DFT results

Formula & Symmetry & System & Theory & Remark & Result & experimental value \\
\hline
orthorhombic InGa$_2$AlO$_6$ & No. 33 & (013) surface & r²SCAN & may be polar & surface energy 1.48 J/m2 & - \\
tetragonal Ca$_6$PdAg & No. 139 & - & r²SCAN & - & E above hull 65 meV atom⁻¹; E$_{coh}$ per atom 2.67 eV/atom; density 2.90 g/cm³ & - \\
tetragonal Ba$_2$MgPt$_3$Sn$_4$ & No. 115 & - & r²SCAN & - & real part of the dielectric function at 633 nm -5.0; imaginary permittivity ε″ at 633 nm 12 & - \\
hexagonal Ca$_2$LaCu$_6$ & No. 191 & (0001) surface, outermost layer half a plane of Ca$_2$La, subsurface 6 Cu & r²SCAN & - & electron work function 2.62 eV & - \\
tetragonal Nb$_2$VIn & No. 123 & - & r²SCAN & - & ε$_2$^inter(3 eV) 21; ε$_2$^inter(5 eV) 11 & - \\
Nb2MoB2 & P4/mbm & - & r²SCAN & - & particle elongation (Gibbs–Wulff construction) 1; flatness of the crystal's equilibrium form 1.02; Wulff area ratio A$_{hkl}$/A$_{total}$ for the dominant form 39 %; weighted surface energy of the Wulff shape 3.31 J/m2; formation energy ΔE$_f$ for a 5 nm crystallite -0.403 eV/atom; particle sphericity from the Wulff construction 0.96 & - \\
monoclinic U$_2$V$_2$O$_{11}$ & No. 14 & - & phonons at Γ and the response to a field (r2SCAN) & - & total (electronic + ionic) dielectric constant passed to AMSET 9.5; effective polar phonon energy 57 meV & - \\
triclinic Ca$_5$(AsO$_4$)$_3$F & No. 2 & - & r²SCAN & - & elastic stiffness constant C$_{11}$ 163 GPa; elastic stiffness constant C$_{12}$ 54.9 GPa; elastic stiffness constant C$_{13}$ 60.8 GPa; elastic stiffness constant C$_{22}$ 122 GPa; elastic stiffness constant C$_{23}$ 47.6 GPa; elastic stiffness constant C$_{33}$ 138 GPa & - \\
orthorhombic K$_2$Mg$_3$GeP$_4$ & No. 21 & - & r²SCAN & - & density 2.346 g/cm³; mean nearest-neighbour distance 2.665 Å; cell parameter a 5.935 Å; cell parameter along the b axis 13.94 Å; cell length c 5.949 Å; average of the 4 shortest interatomic distances from the Ge site 2.401 Å & - \\
monoclinic C$_{15}$H$_{19}$NO$_3$ & No. 4 & - & HSE06 & - & calculated smallest direct band-gap energy E$_g$,dir 5.36 eV; calculated band gap in the presence of spin-orbit coupling 5.36 eV & - \\
hexagonal SrFe$_2$Al$_9$ & No. 191 & - & r²SCAN & - & mean atomic spin moment of iron including its induced spin density 0.94 Bohr magnetons & - \\
zinc blende HgTe & - & - & r2SCAN+rVV10 & - & bulk modulus B$_0$ 43 GPa & bulk modulus 42.3 GPa (zincblende) \\
monoclinic Cu$_2$HfSeS$_2$ & No. 12 & - & r²SCAN & - & elastic stiffness constant C$_{46}$ 1.7 GPa & - \\
rhombohedral SnZnS$_2$ & No. 166 & - & LDA & - & lowest zone-centre optic mode frequency (negative when imaginary) -59.32 cm-1 & - \\
monoclinic NiB$_8$ & No. 12 & - & r²SCAN & - & heat of formation 0.04 eV/atom & - \\
tetragonal Zr$_4$CuAs & No. 124 & - & r²SCAN & - & ε$_2$^inter(0.5 eV) 70; ε$_2$^inter(0.75 eV) 61; ε$_2$^inter(1 eV) 44; ε$_2$^inter(1.25 eV) 31; ε$_2$^inter(1.5 eV) 25; ε$_2$^inter(2 eV) 23 & - \\
monoclinic CaCr$_2$Se$_4$ & No. 10 & - & r2SCAN and HSE06 & - & ω$_{LO}$,max 297 cm-1 & - \\
CsI$_2$Tl & P4/mmm, no. 123 & - & HSE06 & - & calculated electronic band gap 3.40 eV & - \\
tetragonal CuSc$_5$Se$_4$ & No. 87 & temperature: 300, grain: 20, mass of: Cu, mass: 197.0 & Boltzmann equation in the hybrid HSE06, with Cu's mass set to 197 & without scattering by electrons; metallic, and in good metals electrons carry most of the heat; the lattice part leaves out scattering by electrons, so may be too high & ⟨κ$_l$⟩ (300 K, BTE, HSE06, one element assigned a different mass) 9.79 W m⁻¹ K⁻¹; lattice thermal conductivity along the most conductive direction at 300 K from the Boltzmann transport equation (HSE06, atomic mass of one element changed) 15.02 W m⁻¹ K⁻¹; lowest directional κ$_L$ at 300 K from the HSE06 phonon Boltzmann transport equation with one element's mass modified 7.17 W m⁻¹ K⁻¹; ratio of maximum to minimum directional lattice thermal conductivity at 300 K from the Boltzmann transport equation with HSE06 and a modified atomic mass for one element 2.09; directionally averaged lattice thermal conductivity of the isotopically pure crystal at 300 K from the Boltzmann transport equation using HSE06, with an altered atomic mass for one element 10.23 W m⁻¹ K⁻¹; lattice thermal conductivity along the a axis at 300 K from the Boltzmann transport equation using HSE06, with the mass of one element altered 7.17 W m⁻¹ K⁻¹ & - \\
Tl2VSCl5 & I4mm & +3% biaxial strain in the (001) plane & r²SCAN & - & calculated electronic band gap 0.88 eV & - \\
KI(110) (Fm$\bar{3}$m) on top of As$_2$Se$_3$(010) (P2$_1$/c) & - & - & r2SCAN+rVV10 & - & ideal work of separation 0.23 J/m2; shortest film–substrate distance 3.34 Å; interface dipole potential step ΔV -0.27 eV & - \\
Cs2HgB9Se9 & P-1 & - & r²SCAN & - & heat of formation -0.54 eV/atom & - \\
rhombohedral CuAu$_4$ZnAl$_2$ & No. 166 & - & r²SCAN & - & plasma energy 8.77 eV; v$_F$,rms 14.6 ×10⁵ m/s; resistivity–mean free path product (ρλ) 9.47 ×10⁻¹⁶ Ω m²; min. plasma freq. 8.68 eV; largest principal plasma frequency 8.82 eV; ρ$_{0λ}$ along the best axis 9.28 ×10⁻¹⁶ Ω m² & - \\
triclinic Li$_2$W$_2$O$_7$ & No. 2 & point defect F$_\text{O}$, crystallographic site 2i, (x, y, z) = (0.08, 0.71, 0.87) & r2SCAN with HSE06 band edges & further charges may be stable & full width at half maximum of the emission band at 300 K for hole capture at charge 0 0.67 eV & - \\
orthorhombic NbHfAl & No. 74 & - & HSE06 & - & lowest zone-centre optic mode frequency (negative when imaginary) -88.22 cm-1 & - \\
trigonal Ni$_2$SeS$_3$ & No. 164 & - & r2SCAN+rVV10 & - & shear modulus of elasticity 31.4 GPa; modulus of elasticity 80.4 GPa; Poisson's ratio σ 0.28; density 5.00 g/cm³; bulk modulus (K) 41.8 GPa; universal anisotropy 5.3 & - \\
rhombohedral BiScO$_3$ & No. 161 & point defect Cl$_\text{O}$ & r2SCAN with HSE06 band edges & further charges may be stable & zero-phonon line for hole capture in charge state -1 3.38 eV; reorganisation energy λ for hole capture by a centre of charge -1 0.79 eV; average phonon energy ⟨ħω⟩ for hole trapping at a defect of charge -1 43 meV; lower bound on the electron–phonon coupling strength (Huang–Rhys S) for hole capture at defect charge -1 18.4; classical barrier for nonradiative hole capture in charge state -1 2.12 eV; PL peak position for radiative hole capture by the -1 charge state 2.59 eV & - \\
CoMnO4 & C2/m & - & r2SCAN+U+rVV10 shifted to the HSE06 gap & - & calculated onset energy in excess of the band gap E$_g$ 0.13 eV; direct absorption onset at α = 10 μm⁻¹ 3.03 eV; direct optical absorption coefficient α at λ = 589 nm 0.00 per μm; ideal PCE at 0.5 μm absorber thickness (direct transitions only) 10.8 % & - \\
tetragonal MgGa$_2$O$_4$ & No. 91 & - & r²SCAN & - & bulk modulus B$_0$ 198 GPa & MgGa2O4 (spinel, Fd-3m): bulk modulus 192 GPa (single crystal, 298 K, derived from measured elastic stiffnesses) \\
hexagonal BaTiTe$_3$ & No. 194 & - & r2SCAN+rVV10 & elastically unstable & density 5.93 g/cm³ & - \\
monoclinic AgNiI$_4$ & No. 5 & applied [010]–[100] shear of +4.5% & WC & - & maximum spin magnetic moment on a single atom 1.139 Bohr magnetons & - \\
amorphous Hf2Si2O5N2 & - & electrons trapped by the film itself & HSE06 & this method failed its lab check in oxides; a learned potential made the glass & std. dev. of the 0/-1 charge transition level (above VBM, over sites) 0.25 eV; std. dev. of the -1/-2 charge transition level (above VBM, over sites) 0.33 eV; std. dev. of the 0/-2 charge transition level (above VBM, over sites) 0.23 eV & - \\